Computed values

| Compound | Space group | Case | Functional | Softest optical mode frequency at q = 0 (negative if unstable) [cm⁻¹] |
|---|---|---|---|---|
| ordered K₀.₅Li₀.₅MgAs | P4mm | - | DFT (PBEsol) | 31.75 |
| Sc₂ZrZn | P4mm | - | MACE-MPA-0 (machine-learned potential) | 112.3 |
| NaAgHgGeSSe₃ | P1 | (010)-plane biaxial strain: -2% | HSE06 hybrid DFT | 27.31 |
| Ti₆HfNb₂In₃ | Cmmm | - | r2SCAN meta-GGA | 34.61 |